First-principles data

ScMg4Rh6P6 [Im-3m]
functional: r2SCAN meta-GGA
unit cell volume (Z = 2): 515.1 Å³
volume per atom: 15.15 Å³

cesium silver chloride (CsAgCl4) [C2/c]
functional: DFT (PBE)
unit cell volume: 850.8 Å³
number of formula units Z: 4
volume per atom: 35.45 Å³

lanthanum aluminum telluride (La3AlTe6) [Cmc2_1]
functional: r2SCAN meta-GGA
volume of the conventional unit cell (40 atoms): 1461 Å³

copper gallium manganese selenide (CuGa4MnSe8) [R3m]
functional: r2SCAN meta-GGA
volume of the unit cell (hexagonal axes, Z = 3): 906.4 Å³
volume per atom: 21.58 Å³

CsVO9S2 [P2_1/c]
functional: r2SCAN meta-GGA
volume of the unit cell (52 atoms): 820.0 Å³
volume per atom: 15.77 Å³

zeta-dimanganese nitride [Pbcn]
functional: r2SCAN meta-GGA
conventional cell volume: 133.1 Å³
number of atoms in the cell: 12
volume per atom: 11.09 Å³

Na3AlGeSe [Ima2]
functional: PET-OMat-S (machine-learned potential)
volume of the unit cell: 616.3 Å³
number of formula units Z: 4

Li2GeSe3 [Cc]
functional: r2SCAN+rVV10
volume of the unit cell (Z = 4): 559.7 Å³

TiCo2Al5 intermetallic [I4/mmm]
functional: EAM (force field)
remark: doubtful: it relaxed to a cell whose proportions differ from the given one's by over 8%
cell volume V (16 atoms): 245.1 Å³

hafnium orthosilicate [C2]
functional: SevenNet-0 (machine-learned potential)
unit cell volume (Z = 4): 560.5 Å³
volume per atom: 23.35 Å³

MgGa2Te3Se [P1]
functional: MS1
unit cell volume (Z = 1): 218.7 Å³

NiLuBN [P4/nmm]
functional: r2SCAN meta-GGA
cell volume: 86.00 Å³
number of formula units Z: 2

Nb8In [Fmmm]
functional: DFT (PBEsol)
unit-cell volume: 643.7 Å³
number of atoms in the cell: 36

titanium tungsten carbide (Ti3WC4) [R-3m]
functional: r2SCAN meta-GGA
unit cell volume (hexagonal axes, 24 atoms): 244.1 Å³
volume per atom: 10.17 Å³

V3Mo2Al intermetallic [P4/mmm]
functional: DFT (PBEsol)
unit cell volume: 84.47 Å³
number of formula units Z: 1

In2PAs [R3m]
functional: MACE-MPA-0 (machine-learned potential)
unit-cell volume (hexagonal axes): 675.2 Å³
number of formula units Z: 6

Ti3Mo2Zn intermetallic [Cmmm]
functional: DFT (PBEsol)
cell volume V (Z = 2): 181.9 Å³
volume per atom: 15.16 Å³

Ni3Cu3Sn2 intermetallic [Pmm2]
functional: DFT-LDA
volume of the unit cell (8 atoms): 101.1 Å³
volume per atom: 12.64 Å³

sodium vanadium oxide (NaV3O7) [Pnma]
functional: r2SCAN+U
volume of the conventional unit cell: 551.8 Å³
number of formula units Z: 4
volume per atom: 12.54 Å³

vanadium monoxide [R3m]
functional: r2SCAN+U
unit cell volume (hexagonal axes): 424.6 Å³
number of atoms in the cell: 42

Si3C2Ge [Cm]
functional: r2SCAN meta-GGA
unit cell volume: 317.5 Å³
number of atoms in the cell: 24

ZrRh4Zn2Ga intermetallic [P4/mmm]
functional: r2SCAN meta-GGA
conventional cell volume (Z = 1): 114.5 Å³
volume per atom: 14.31 Å³

Zr2TiNb intermetallic [P4/mmm]
functional: r2SCAN meta-GGA
unit cell volume: 83.40 Å³
number of atoms in the cell: 4
volume per atom: 20.85 Å³

CdZnTe2 [I-42d]
functional: DFT (PBEsol)
unit cell volume (16 atoms): 490.8 Å³
volume per atom: 30.68 Å³

LaNiP [P63/mmc]
functional: r2SCAN meta-GGA
unit cell volume: 114.8 Å³
number of atoms in the cell: 6

In4Co [I4/mmm]
functional: SevenNet-l3i5 (machine-learned potential)
cell volume: 227.7 Å³
number of atoms in the cell: 10
volume per atom: 22.77 Å³

calcium magnesium nitride (Ca3Mg45N32) [R3]
functional: r2SCANh
volume of the conventional unit cell (hexagonal axes): 3007 Å³
number of formula units Z: 3

lithium hexafluorotitanate [P-31m]
functional: LDA+U
volume of the conventional unit cell (9 atoms): 85.58 Å³

RbKCs2TeSe5 [Cm]
functional: DFT (PBEsol)
cell volume V: 682.2 Å³
number of atoms in the cell: 20

IrCu3 [Fm-3m]
functional: r2SCAN meta-GGA
cell volume V: 197.7 Å³
number of atoms in the cell: 16

RuAl2 intermetallic [Pnma]
functional: r2SCAN meta-GGA
unit cell volume: 166.0 Å³
number of atoms in the cell: 12
volume per atom: 13.83 Å³

aluminum gallium hydride (Al3GaH12) [R-3m]
functional: r2SCAN meta-GGA
cell volume (hexagonal axes): 560.3 Å³
number of atoms in the cell: 48